First-principles data

| Compound | Space group | System | Method | Result |
|---|---|---|---|---|
| Mg11Mo12O48 | C2/m, #12 | - | r2SCAN+U | density ρ 3.81 g/cm³ |
| Sn3WO6 | P1, #1 | - | r2SCAN, of the electrons alone, at long wavelengths | optical anisotropy Δn 0.284; n 2.670 |
| La2RhAg | P21/m | - | r2SCAN meta-GGA | zz component of the Rh electric-field-gradient tensor in its principal axis system -5.53 ×10²¹ V/m²; EFG asymmetry (Rh) 0.61; zz component of the Ag electric-field-gradient tensor in its principal axis system 6.64 ×10²¹ V/m²; EFG asymmetry (Ag) 0.46 |
| Mg4In14Sb17 | Cm | - | r2SCAN+rVV10 | V/N 33.9 Å^3/atom |
| Zr6CON | P4_2nm, #102 | (100) surface, terminated by 3 Zr, with CON beneath | r2SCAN meta-GGA | isotropic surface stress f (tensile positive) 4.6 N/m |
| La4Au | I4/mmm, #139 | - | r2SCAN meta-GGA | ε_2 at 3 eV excluding the intraband (Drude) term 7.5; ε_2 at 5 eV excluding the intraband (Drude) term 4.5 |
| InGeSe3 | P-31m, #162 | at a temperature of 300 K | r2SCAN+rVV10 | a-axis phonon thermal conductivity κ_ph 4.5 W m-1 K-1; lattice contribution to the b-axis thermal conductivity 4.5 W m-1 K-1; c-axis lattice thermal conductivity 1.3 W m-1 K-1 |
| ordered W0.5Mo0.5Ru | I4/mmm, #139 | - | vdW-DF-cx | calculated VBM–CBM gap 0.00 eV |